Calculated properties

| Formula | Space group | Theory | Result |
|---|---|---|---|
| A15 V3Ga | - | vdW-DF-cx | net moment per formula unit 0.00 μB |
| barium aluminum arsenide (Ba11AlAs9) | Iba2 | r2SCAN+rVV10 | total magnetic moment 0.00 μB/formula unit |
| rubidium europium gadolinium fluoride (RbEuGdF6) | P-6 | DFT (PBE) | total spin moment 0.00 μB per formula unit |
| Si2Se | Imma | r2SCAN meta-GGA | magnetic moment 0.00 μB/formula unit |
| TiTaO3N | P21/c | r2SCANh | magnetic moment 0.00 μB per formula unit |
| BaSr7Co2Fe6O24 | Amm2 | r2SCAN+U | total spin moment per formula unit 30.04 μB |
| molybdenum cobalt phosphide (MoCoP) | Pnma | r2SCAN meta-GGA | magnetic moment 0.14 μB/formula unit |
| zirconium oxide (Zr15O2) | P-3 | DFT (PBEsol) | magnetic moment 0.00 μB/formula unit |